Calculated properties

| Compound | Symmetry | Functional | Result |
|---|---|---|---|
| monoclinic C32H20Co2N2O8 | C2/m | HSE | calculated electronic band gap of a single layer 2.85 eV |
| monoclinic CrPSeS3 | C2/m | HSE | calculated electronic band gap of a single layer 2.44 eV |
| monoclinic IrBrCl2 | C2/m | r2SCAN+rVV10 | calculated electronic band gap of a single layer 2.25 eV; calculated monolayer direct band gap 2.33 eV; calculated SOC-included band gap E_g of the monolayer 2.13 eV |
| LaPtI | P-3m1 | HSE | calculated electronic band gap of a single layer 1.52 eV |
| trigonal cobalt bromide (CoBr2) | P-3m1 | r2SCAN+U+rVV10 | calculated electronic band gap of a single layer 2.65 eV; calculated minimum spin-conserving direct band gap of the monolayer 3.16 eV |
| Bi2O2(C4O4) | C2/m | HSE | calculated electronic band gap of a single layer 4.14 eV |
| orthorhombic ZrGeSeS3 | Cmc21 | HSE | calculated electronic band gap of a single layer 1.59 eV |
| monoclinic In(TeO3)Br | P21/c | HSE | calculated electronic band gap of a single layer 4.61 eV |
| monoclinic AsTeSe | C2/m | HSE | calculated electronic band gap of a single layer 1.39 eV |
| monoclinic C15H10AgN5O4 | P21 | HSE | calculated electronic band gap of a single layer 3.30 eV |
| trigonal magnesium iodide (MgI2) | P-3m1 | HSE | calculated electronic band gap of a single layer 4.62 eV |
| monoclinic manganese palladium telluride (MnPd2Te6) | C2/m | r2SCAN+rVV10 | calculated electronic band gap of a single layer 0.00 eV |
| Al2P4S13 | P-1 | r2SCAN+rVV10 | calculated electronic band gap of a single layer 2.75 eV; calculated monolayer direct band gap 2.80 eV |
| rhombohedral tantalum telluride (TaTe2) | R3m | HSE | calculated electronic band gap of a single layer 0.57 eV |
| monoclinic C10H8Cl2N2OPb | C2 | HSE | calculated electronic band gap of a single layer 2.59 eV |
| hexagonal Ge3Sb2O9 | P63/m | HSE | calculated electronic band gap of a single layer 5.58 eV |
| trigonal MnGe2I6 | P-31m | HSE | calculated electronic band gap of a single layer 3.16 eV |